TiPtCuAl (space group F-43m) by LDA (remark: doubtful: it includes the strain energy of another functional's geometry) -> heat of formation -0.73 eV atom⁻¹
HgTl (space group Pm-3m) by PET-OMAD-S (machine-learned potential) -> heat of formation -0.02 eV atom⁻¹
trigonal AgCoScCl6 (space group No. 163) by r²SCAN+U -> heat of formation -1.56 eV atom⁻¹
tetragonal Hf5Ru4Ni (space group No. 123) by HSE06 (remark: doubtful: it includes the strain energy of another functional's geometry) -> heat of formation -0.86 eV atom⁻¹